Simulation summary

CrTi2NbN4 (space group I-4m2, no. 119) / PET-OMat-S (machine-learned potential) / volume of the unit cell 157.9 Å³ / number of atoms in the cell 16
VAuGa2 (space group P4/mmm, no. 123) / DFT-LDA / volume of the unit cell (4 atoms) 58.28 Å³
Ni4Si (space group I4/m) / DFT (PBEsol) / volume of the unit cell 103.8 Å³ / number of formula units Z 2
MgZn5Se4Te2 (space group P31m, no. 157) / PET-OMat-S+D3(BJ) (machine-learned potential) / volume of the unit cell (Z = 1) 300.4 Å³
BiNbO4 (space group I41/a) / r2SCAN meta-GGA / volume of the unit cell 321.6 Å³ / number of atoms in the cell 24
CsSrP (space group P4/nmm, no. 129) / DFT-LDA / volume of the unit cell 215.3 Å³ / number of formula units Z 2 / volume per atom 35.89 Å³
NaBaHgSb (space group F-43m, no. 216) / r2SCAN meta-GGA / volume of the unit cell 522.8 Å³ / number of atoms in the cell 16 / volume per atom 32.68 Å³
Hf3InN (space group Cmcm) / r2SCAN meta-GGA / volume of the unit cell (20 atoms) 353.8 Å³
La3CuGeSe7 (space group P63, no. 173) / B3LYP / volume of the unit cell (24 atoms) 656.2 Å³
MoCo2Ru (space group P4/mmm, no. 123) / r2SCAN meta-GGA / volume of the unit cell (4 atoms) 50.04 Å³
MgCdTe2 (space group P-4m2, no. 115) / DFT (PBE) / volume of the unit cell 141.3 Å³ / number of formula units Z 1
Ca6Bi3IBr2 (space group C2/m, no. 12) / DFT (PBEsol) / volume of the unit cell 782.6 Å³ / number of atoms in the cell 24
VP (space group I41md, no. 109) / r2SCAN+rVV10 / volume of the unit cell (Z = 4) 104.7 Å³ / volume per atom 13.09 Å³
Sc6Pd4AlIn (space group I4/mmm, no. 139) / DFT (PBEsol) / volume of the unit cell 443.0 Å³ / number of atoms in the cell 24
ScFe2Al2O7 (space group C2/c, no. 15) / PBE+U / volume of the unit cell (48 atoms) 622.1 Å³
Al5InNP3As2 (space group Pm) / PET-OMAD-S (machine-learned potential) / volume of the unit cell (Z = 1) 240.4 Å³